cubic AuCs (#221), (110) in-plane biaxial strain of +2.4%; AM05; energy relative to the unstrained cell: 3.856 meV/atom; mean in-plane stress, positive in tension: 0.651 GPa